Computed values

Ag2CdSiTeSe3 (space group Cm), Te vacancy
functional: r2SCAN+rVV10 with HSE06 band edges
transition level ε(2+/0) measured from the VBM: 0.04 eV
transition level ε(2+/0) measured down from the CBM: 1.17 eV
transition level ε(0/−) measured from the VBM: 1.03 eV
transition level ε(0/−) measured down from the CBM: 0.18 eV
transition level ε(−/2−) measured from the VBM: 1.08 eV
transition level ε(−/2−) measured down from the CBM: 0.13 eV

Be2MgTe3 (space group No. 9), iodine replacing tellurium (I_Te), 4a (0.36, 0.4, 0.1)
functional: r2SCAN+rVV10 with HSE06 band edges
transition level ε(+/0) measured from the VBM: 2.33 eV
transition level ε(+/0) measured down from the CBM: 0.43 eV
transition level ε(0/−) measured from the VBM: 2.46 eV
transition level ε(0/−) measured down from the CBM: 0.30 eV

rhombohedral Sb2Te3, magnesium replacing antimony (Mg_Sb)
functional: HSE06 hybrid DFT
transition level ε(0/−) measured from the VBM: 0.00 eV
transition level ε(0/−) measured down from the CBM: 0.45 eV

non-crystalline AlN (atomic ratio Al:N = 50:50), fluorine interstitial defect (F_i), site-to-site average
functional: HSE06 hybrid DFT
remark: this method failed its lab check in oxides; a learned potential made the glass; the carrier often lies away from the defect
transition level ε(0/−) measured from the VBM: 0.81 eV
transition level ε(0/−) measured down from the CBM: 2.71 eV

chalcopyrite MgSnAs2, samarium incorporated on the magnesium sublattice
functional: HSE06 hybrid DFT
remark: 4f levels left out
transition level ε(+/0) measured from the VBM: 1.29 eV
transition level ε(+/0) measured down from the CBM: 0.01 eV

β-Ga2O3, lithium–titanium defect pair (Li_Ga–Ti_Ga)
functional: r2SCAN meta-GGA
transition level ε(2+/+) measured from the VBM: -0.30 eV
transition level ε(+/0) measured from the VBM: 0.26 eV
transition level ε(0/−) measured from the VBM: 0.44 eV

Ba5Si2N6 (space group No. 19), aluminum replacing silicon (Al_Si), 4a (0.19, 0.38, 0.15)
functional: HSE06 hybrid DFT
transition level ε(0/−) measured from the VBM: 0.54 eV
transition level ε(0/−) measured down from the CBM: 1.94 eV

ordered Mg0.5Zn0.5Se (space group No. 156), zinc antisite on the selenium site (Zn_Se), 1a (0, 0, 0.62)
functional: DD-RSH-CAM
remark: further charges may be stable
transition level ε(2+/+) measured from the VBM: 2.20 eV
transition level ε(2+/+) measured down from the CBM: 1.39 eV
transition level ε(+/0) measured from the VBM: 2.59 eV
transition level ε(+/0) measured down from the CBM: 1.00 eV
transition level ε(0/−) measured from the VBM: 3.07 eV
transition level ε(0/−) measured down from the CBM: 0.52 eV

Cs2NaErCl6 (space group Fm-3m), interstitial Cl
functional: r2SCAN+rVV10 with HSE06 band edges
remark: 4f levels left out
transition level ε(+/0) measured from the VBM: 1.45 eV
transition level ε(+/0) measured down from the CBM: 5.26 eV
transition level ε(0/−) measured from the VBM: 2.06 eV
transition level ε(0/−) measured down from the CBM: 4.65 eV

Sr2Zn2O2SeS (space group P3m1), Al on Zn's site, site 1c at 2/3 1/3 0.78
functional: HSE06 hybrid DFT
transition level ε(+/0) measured from the VBM: 3.07 eV
transition level ε(+/0) measured down from the CBM: 0.03 eV

Ir2GaBiS6 (space group No. 11), vacant sulfur site (Va_S), site multiplicity 2, Wyckoff letter e, coordinates 0.05 0.25 0.8
functional: DD-RSH-CAM
remark: further charges may be stable
transition level ε(+/0) measured from the VBM: 0.20 eV
transition level ε(+/0) measured down from the CBM: 1.55 eV
transition level ε(0/2−) measured from the VBM: 1.00 eV
transition level ε(0/2−) measured down from the CBM: 0.75 eV

ScSr3P3 (space group No. 14), phosphorus self-interstitial (P_i)
functional: r2SCAN+rVV10 with HSE06 band edges
remark: further charges may be stable
transition level ε(4+/3+) measured from the VBM: 0.06 eV
transition level ε(4+/3+) measured down from the CBM: 2.29 eV
transition level ε(3+/+) measured from the VBM: 0.41 eV
transition level ε(3+/+) measured down from the CBM: 1.94 eV
transition level ε(+/−) measured from the VBM: 0.90 eV
transition level ε(+/−) measured down from the CBM: 1.45 eV

baddeleyite TiO2, carbon replacing oxygen (C_O), site multiplicity 4, Wyckoff letter e, coordinates 0.05 0.74 0.54
functional: r2SCAN with HSE06 band edges
transition level ε(4+/3+) measured from the VBM: 2.37 eV
transition level ε(4+/3+) measured down from the CBM: 1.47 eV

GaZn3AgS5 (space group No. 1), vacant silver site (Va_Ag), 1a (0.5, 0.13, 0.4)
functional: r2SCAN with HSE06 band edges
remark: further charges may be stable
transition level ε(0/−) measured from the VBM: 0.32 eV
transition level ε(0/−) measured down from the CBM: 2.53 eV

monoclinic ZrO2 (space group No. 14), aluminum–silicon defect pair (Al_Zr–Si_Zr)
functional: PBE0
transition level ε(0/−) measured from the VBM: 1.42 eV

wurtzite GaN, tungsten replacing gallium (W_Ga)
functional: DD-RSH-CAM
remark: further charges may be stable
transition level ε(3+/2+) measured from the VBM: 1.75 eV
transition level ε(3+/2+) measured down from the CBM: 1.88 eV
transition level ε(2+/+) measured from the VBM: 2.17 eV
transition level ε(2+/+) measured down from the CBM: 1.46 eV

Al4C2SeS (space group I-4), Al vacancy
functional: r2SCAN with HSE06 band edges
transition level ε(3+/2+) measured from the VBM: 0.36 eV
transition level ε(3+/2+) measured down from the CBM: 1.93 eV
transition level ε(2+/+) measured from the VBM: 0.90 eV
transition level ε(2+/+) measured down from the CBM: 1.38 eV
transition level ε(+/−) measured from the VBM: 1.11 eV
transition level ε(+/−) measured down from the CBM: 1.17 eV

Y4Hf3O12 (space group P-1), interstitial Hf
functional: r2SCAN with HSE06 band edges
remark: further charges may be stable
transition level ε(0/−) measured from the VBM: 5.22 eV
transition level ε(0/−) measured down from the CBM: 0.90 eV

tetragonal TiBaO3 (space group No. 99), titanium self-interstitial (Ti_i)
functional: r2SCAN with HSE06 band edges
remark: further charges may be stable; By its imaginary polar vibration the perfect crystal would distort at 0 K, and these numbers are for the undistorted form
transition level ε(4+/3+) measured from the VBM: 2.33 eV

luzonite-type In0.25Ga0.75P (space group No. 215), silicon replacing gallium (Si_Ga)
functional: HSE06 hybrid DFT
transition level ε(+/0) measured from the VBM: 2.03 eV
transition level ε(+/0) measured down from the CBM: 0.02 eV

Ag3SbSe4 (space group No. 31), vacant silver site (Va_Ag), 4b (0.2, 0.28, 0.37)
functional: r2SCAN+rVV10 with HSE06 band edges
transition level ε(0/−) measured from the VBM: 0.05 eV
transition level ε(0/−) measured down from the CBM: 0.83 eV

Zn2OS (space group No. 122), nitrogen replacing sulfur (N_S)
functional: HSE06 hybrid DFT
remark: further charges may be stable
transition level ε(2+/+) measured from the VBM: 0.51 eV
transition level ε(2+/+) measured down from the CBM: 2.05 eV
transition level ε(+/−) measured from the VBM: 0.88 eV
transition level ε(+/−) measured down from the CBM: 1.68 eV

LaAs2 (space group No. 9), tellurium replacing arsenic (Te_As), 4a (0.2, 0.38, 0.1)
functional: r2SCAN with HSE06 band edges
remark: further charges may be stable
transition level ε(+/0) measured from the VBM: 1.04 eV
transition level ε(+/0) measured down from the CBM: 0.01 eV

GaMg2CuSe4 (space group No. 121), lithium replacing magnesium (Li_Mg)
functional: r2SCAN with HSE06 band edges
remark: further charges may be stable
transition level ε(0/−) measured from the VBM: 0.49 eV
transition level ε(0/−) measured down from the CBM: 1.72 eV